A neutral phosphorus vacancy (next to 5 Re) in triclinic rhenium phosphide (Re3P4) [P-1, No. 2] (35-atom cell, Re-rich growth conditions) was studied in r2SCAN, where its E_f equals 2.22 eV.
Within r2SCAN, a neutral oxygen vacancy in tetragonal strontium niobium oxide (Sr4Nb3O10) [I4/mmm, No. 139] (O-rich chemical potentials) is found to have an E_f of 6.13 eV.
Neutral interstitial helium in cubic rubidium rhenium chloride (Rb2ReCl6) [Fm-3m, No. 225] (36-atom supercell, referenced to the pure elements) was studied in PET-OMat-S (machine-learned potential) (remark: not the ground state), where its E_f equals 0.19 eV.
Within PBEsol, a neutral silicon vacancy (site 2 of 7) in trigonal ordered Sn0.25Ge0.3125Si0.4375 [P3m1, No. 156] (48-atom supercell, referenced to the pure elements) (remark: doubtful: it includes the strain energy of another functional's geometry) is found to have an E_f of 0.27 eV.
Within mBEEF, a neutral copper antisite on the gold site in cubic La-Au-Cu compound LaAuCu4 [F-43m, No. 216] (24-atom supercell, referenced to the pure elements) (remark: doubtful: it includes the strain energy of another functional's geometry) is found to have an E_f of 1.08 eV.
Within r2SCAN+D3(BJ), a neutral selenium vacancy (site 5 of 5) in trigonal Hf2TaSSe5 [P3m1, No. 156] (36-atom supercell, referenced to the pure elements) is found to have an E_f of 4.07 eV.
A neutral silicon vacancy in rhombohedral Y8SiTe3Se3 [R-3m, No. 166] (Si-rich chemical potentials) was studied in r2SCAN+rVV10, where its E_f equals 3.74 eV.
Within r2SCAN+rVV10, a neutral Zr vacancy (site 4 of 4) in ScZr4Ni5Sn5 [R3m] (45-atom cell, from the pure elements) is found to have an E_f of 5.15 eV.
Within MACE-MPA-0 (machine-learned potential), a neutral copper vacancy (next to 4 Cu, 2 Ge and 6 Zn) in monoclinic copper zinc germanide (Cu6Zn5Ge) [P2/m, No. 10] (24-atom supercell, referenced to the pure elements) is found to have an E_f of 0.35 eV.
Within r2SCAN, a neutral molybdenum vacancy in Chevrel-phase Mo6BiSe8 (30-atom supercell, referenced to the pure elements) is found to have an E_f of 2.05 eV.
A neutral tantalum vacancy (site 3 of 3) in monoclinic Ta3MoAs3P [Cm, No. 8] (24-atom supercell, referenced to the pure elements) was studied in r2SCAN, where its E_f equals 2.41 eV.
Within r2SCAN+rVV10, a neutral tellurium vacancy in tetragonal PrSbTe [P4/nmm, No. 129] (Te-rich chemical potentials) is found to have an E_f of 2.34 eV.
Within SOGGA11, a neutral Pd vacancy (4-fold site) in Pd3ZnO6 [Cmmm] (40-atom cell, from the pure elements) (remark: doubtful: it includes the strain energy of another functional's geometry) is found to have an E_f of 2.32 eV.
A neutral Ta-on-Se antisite in TaNb4Se2S2 [C2/m] (27-atom cell, from the pure elements) was studied in r2SCAN, where its E_f equals 4.01 eV.
Within HSE06+D3(BJ), a neutral selenium vacancy (site 3 of 8) in trigonal Ta2Sn3S2Se8 [P3m1, No. 156] (45-atom supercell, referenced to the pure elements) (remark: doubtful: it includes the strain energy of another functional's geometry) is found to have an E_f of 2.43 eV.
The neutral sulfur self-interstitial in monoclinic ordered MoS1.2Se0.8 [Cm, No. 8] (30-atom supercell, referenced to the pure elements) was studied in rev-vdW-DF2 (remark: doubtful: it includes the strain energy of another functional's geometry), where its E_f equals 3.21 eV.